Simulation summary

crystal, space group, functional, result, observed
monoclinic Sc₄V₂Ge₃C₃, "C2/c, monoclinic", DFT-r2SCAN, energy above hull (E_hull) 28 meV per atom; cohesive energy 5.73 eV/atom; Fermi-level density of states 0.44 per eV per atom; band-structure Sommerfeld coefficient γ_band 12.5 mJ/(mol K²); density 5.09 g/cc, -
orthorhombic Ni₃Ir, "Imm2, orthorhombic", DFT-r2SCAN, energy above hull (E_hull) 48 meV per atom; cohesive energy 5.23 eV/atom; Fermi-level density of states 1.31 per eV per atom; band-structure Sommerfeld coefficient γ_band 12.32 mJ/(mol K²); density 13.13 g/cc; formation energy E_f calculated with spin–orbit coupling (SOC) 0.028 eV/atom, -
tetragonal Mn₂Pd₈As, "P4/mmm, tetragonal", DFT-r2SCAN, energy above hull (E_hull) 3 meV per atom; cohesive energy 4.24 eV/atom; Fermi-level density of states 0.31 per eV per atom; band-structure Sommerfeld coefficient γ_band 8.1 mJ/(mol K²); density 10.22 g/cc, -
tetragonal Mg₂Pt₉Ge, "P4/mmm, tetragonal", DFT-r2SCAN, energy above hull (E_hull) 27 meV per atom; cohesive energy 5.37 eV/atom; Fermi-level density of states 0.73 per eV per atom; band-structure Sommerfeld coefficient γ_band 20.6 mJ/(mol K²); density 17.15 g/cc; formation energy E_f calculated with spin–orbit coupling (SOC) -0.474 eV/atom, -
hexagonal CaPd₂Ga₃, "P6/mmm, hexagonal", DFT-r2SCAN, energy above hull (E_hull) 32 meV per atom; cohesive energy 3.81 eV/atom; Fermi-level density of states 0.47 per eV per atom; band-structure Sommerfeld coefficient γ_band 6.72 mJ/(mol K²); density 7.23 g/cc, -
monoclinic CuAsSe₂, "Cm, monoclinic", r2SCAN+rVV10, energy above hull (E_hull) 116 meV per atom; cohesive energy 3.20 eV/atom; Fermi-level density of states 0.09 per eV per atom; band-structure Sommerfeld coefficient γ_band 0.88 mJ/(mol K²); density 5.13 g/cc, -
MgZr2Rh2, P4/mbm, DFT-r2SCAN, energy above hull (E_hull) 28 meV per atom; cohesive energy 5.46 eV/atom; Fermi-level density of states 0.82 per eV per atom; band-structure Sommerfeld coefficient γ_band 9.65 mJ/(mol K²); density 7.32 g/cc, -
trigonal Sr₃Fe₂TiO₉, "P3̄m1, trigonal", r2SCAN+U, energy above hull (E_hull) 14 meV per atom; Fermi-level density of states 0.07 per eV per atom; band-structure Sommerfeld coefficient γ_band 2.6 mJ/(mol K²); density 5.41 g/cc, -
orthorhombic Ca₃Pt₄Si₄, "Immm, orthorhombic", DFT-r2SCAN, energy above hull (E_hull) 78 meV per atom; cohesive energy 5.30 eV/atom; Fermi-level density of states 0.47 per eV per atom; band-structure Sommerfeld coefficient γ_band 12.2 mJ/(mol K²); density 7.88 g/cc; formation energy E_f calculated with spin–orbit coupling (SOC) -0.954 eV/atom, -
cubic SrNi₃P₃, "Pm3̄n, cubic", DFT-r2SCAN, energy above hull (E_hull) 97 meV per atom; cohesive energy 4.38 eV/atom; Fermi-level density of states 0.60 per eV per atom; band-structure Sommerfeld coefficient γ_band 9.87 mJ/(mol K²); density 5.04 g/cc, -
Nb5Mo, P4/mmm, DFT-r2SCAN, energy above hull (E_hull) 6 meV per atom; cohesive energy 6.34 eV/atom; Fermi-level density of states 1.11 per eV per atom; band-structure Sommerfeld coefficient γ_band 15.60 mJ/(mol K²); density 8.84 g/cc, -
rhombohedral Tl₃Ce₃SnS₈, "R3̄m, rhombohedral", r2SCAN+rVV10, energy above hull (E_hull) 65 meV per atom; cohesive energy 4.61 eV/atom; Fermi-level density of states 0.78 per eV per atom; band-structure Sommerfeld coefficient γ_band 27.6 mJ/(mol K²); density 5.41 g/cc; formation energy E_f calculated with spin–orbit coupling (SOC) -1.367 eV/atom, -
Cu2MnSb, P4/mmm, DFT-r2SCAN, energy above hull (E_hull) 139 meV per atom; cohesive energy 3.37 eV/atom; Fermi-level density of states 0.42 per eV per atom; band-structure Sommerfeld coefficient γ_band 4.00 mJ/(mol K²); density 8.31 g/cc; formation energy E_f calculated with spin–orbit coupling (SOC) 0.024 eV/atom, -
YSi, P21/m, DFT-r2SCAN, energy above hull (E_hull) 0.0 meV per atom; cohesive energy 5.29 eV/atom; Fermi-level density of states 0.45 per eV per atom; band-structure Sommerfeld coefficient γ_band 2.14 mJ/(mol K²); density 4.47 g/cc, YSi (Cmcm): density = 4.53 g/cm³ (X-ray)
cubic RhPdP, "F4̄3m, cubic", DFT-r2SCAN, energy above hull (E_hull) 74 meV per atom; cohesive energy 4.93 eV/atom; Fermi-level density of states 0.54 per eV per atom; band-structure Sommerfeld coefficient γ_band 3.78 mJ/(mol K²); density 9.16 g/cc, -
Fe3Co2Ir4, C2/m, DFT-r2SCAN, energy above hull (E_hull) 104 meV per atom; cohesive energy 5.82 eV/atom; Fermi-level density of states 0.69 per eV per atom; band-structure Sommerfeld coefficient γ_band 14.67 mJ/(mol K²); density 15.07 g/cc; formation energy E_f calculated with spin–orbit coupling (SOC) -0.048 eV/atom, -
monoclinic Sr₂Pd₆P, "C2/m, monoclinic", DFT-r2SCAN, energy above hull (E_hull) 79 meV per atom; cohesive energy 4.15 eV/atom; Fermi-level density of states 0.46 per eV per atom; band-structure Sommerfeld coefficient γ_band 9.81 mJ/(mol K²); density 8.42 g/cc, -
tetragonal Sr₃MnRuO₇, "I4mm, tetragonal", r2SCAN+U, energy above hull (E_hull) 10 meV per atom; Fermi-level density of states 0.19 per eV per atom; band-structure Sommerfeld coefficient γ_band 5.5 mJ/(mol K²); density 5.70 g/cc, -
MgScZr2N4, Imma, DFT-r2SCAN, energy above hull (E_hull) 17 meV per atom; cohesive energy 6.38 eV/atom; Fermi-level density of states 0.15 per eV per atom; band-structure Sommerfeld coefficient γ_band 2.88 mJ/(mol K²); density 5.52 g/cc, -
Pd6In5Ga, Cmmm, DFT-r2SCAN, energy above hull (E_hull) 31 meV per atom; cohesive energy 3.84 eV/atom; Fermi-level density of states 0.28 per eV per atom; band-structure Sommerfeld coefficient γ_band 8.0 mJ/(mol K²); density 10.43 g/cc, -
tetragonal YScPdZn, "P4mm, tetragonal", DFT-r2SCAN, energy above hull (E_hull) 20 meV per atom; cohesive energy 4.07 eV/atom; Fermi-level density of states 0.59 per eV per atom; band-structure Sommerfeld coefficient γ_band 5.60 mJ/(mol K²); density 6.33 g/cc, -
rhombohedral TaNb₃S₈, "R3̄m, rhombohedral", r2SCAN+rVV10, energy above hull (E_hull) 43 meV per atom; cohesive energy 5.62 eV/atom; Fermi-level density of states 0.58 per eV per atom; band-structure Sommerfeld coefficient γ_band 16.4 mJ/(mol K²); density 4.96 g/cc; formation energy E_f calculated with spin–orbit coupling (SOC) -1.177 eV/atom, -
Cu3Au4Zn2, C2/m, DFT-r2SCAN, energy above hull (E_hull) 3 meV per atom; cohesive energy 3.28 eV/atom; Fermi-level density of states 0.24 per eV per atom; band-structure Sommerfeld coefficient γ_band 5.13 mJ/(mol K²); density 13.95 g/cc; formation energy E_f calculated with spin–orbit coupling (SOC) -0.146 eV/atom, -
cubic ScAgAuZn, "F4̄3m, cubic", DFT-r2SCAN, energy above hull (E_hull) 51 meV per atom; cohesive energy 3.40 eV/atom; Fermi-level density of states 0.51 per eV per atom; band-structure Sommerfeld coefficient γ_band 4.80 mJ/(mol K²); density 9.96 g/cc; formation energy E_f calculated with spin–orbit coupling (SOC) -0.467 eV/atom, -